DFT-PBE gives NaLi<sub>3</sub>GeO<sub>4</sub> (space group Ama2) a total magnetic moment per formula unit of 0.00 μB.
DFT-PBE predicts that MnAl4Sn (space group C2221) has a total magnetic moment per formula unit of 0.00 μB.